Calculated properties

r2SCAN predicts that La3Zn2Al (space group P-3m1) has a distance to the convex hull of 32 meV per atom, an E$_{coh}$ of 3.40 eV per atom, a DOS at E$_F$ of 1.06 per eV per atom, a Sommerfeld parameter γ from the bare DOS at E$_F$ of 14.94 mJ/(mol K²) and a mass per unit volume of 5.90 g cm⁻³.
r2SCAN predicts that Y2Pt3ZnGa4 (space group P-4m2) has a distance to the convex hull of 24 meV per atom, an E$_{coh}$ of 4.74 eV per atom, a DOS at E$_F$ of 0.53 per eV per atom, a Sommerfeld parameter γ from the bare DOS at E$_F$ of 12.4 mJ/(mol K²), a mass per unit volume of 10.04 g cm⁻³ and a DFT+SOC formation energy of -0.918 eV per atom.
r2SCAN predicts that Au14GeSb (space group Amm2) has a distance to the convex hull of 84 meV per atom, an E$_{coh}$ of 3.32 eV per atom, a DOS at E$_F$ of 0.25 per eV per atom, a Sommerfeld parameter γ from the bare DOS at E$_F$ of 9.3 mJ/(mol K²), a mass per unit volume of 16.97 g cm⁻³ and a DFT+SOC formation energy of 0.081 eV per atom.
r2SCAN gives W$_3$Zr$_2$Si$_4$ (space group No. 62) a distance to the convex hull of 0.0 meV per atom, an E$_{coh}$ of 6.57 eV per atom, a DOS at E$_F$ of 0.47 per eV per atom, a Sommerfeld parameter γ from the bare DOS at E$_F$ of 9.99 mJ/(mol K²), a mass per unit volume of 10.03 g cm⁻³ and a DFT+SOC formation energy of -0.555 eV per atom.
r2SCAN predicts that GaCuRu$_2$Sc$_4$ (space group No. 166) has a distance to the convex hull of 46 meV per atom, an E$_{coh}$ of 4.98 eV per atom, a DOS at E$_F$ of 0.51 per eV per atom, a Sommerfeld parameter γ from the bare DOS at E$_F$ of 9.60 mJ/(mol K²) and a mass per unit volume of 6.30 g cm⁻³.
r2SCAN predicts that dititanium trisulfide (Ti$_2$S$_3$) (space group No. 9) has a distance to the convex hull of 0.0 meV per atom, an E$_{coh}$ of 5.29 eV per atom, a DOS at E$_F$ of 0.48 per eV per atom, a Sommerfeld parameter γ from the bare DOS at E$_F$ of 5.65 mJ/(mol K²) and a mass per unit volume of 3.63 g cm⁻³. When Ti2S3 (phase not stated) is measured, the density is 3.71 g/cm³.
r2SCAN gives K2YbHgF6 (space group C2) a distance to the convex hull of 181 meV per atom, an E$_{coh}$ of 3.92 eV per atom, a DOS at E$_F$ of 0.15 per eV per atom, a Sommerfeld parameter γ from the bare DOS at E$_F$ of 3.6 mJ/(mol K²), a mass per unit volume of 5.15 g cm⁻³ and a DFT+SOC formation energy of -2.980 eV per atom.
r2SCAN predicts that Ni$_{15}$NbSb$_4$ (space group No. 123) has a distance to the convex hull of 39 meV per atom, an E$_{coh}$ of 4.44 eV per atom, a DOS at E$_F$ of 0.71 per eV per atom, a Sommerfeld parameter γ from the bare DOS at E$_F$ of 33.6 mJ/(mol K²), a mass per unit volume of 9.70 g cm⁻³ and a DFT+SOC formation energy of -0.117 eV per atom.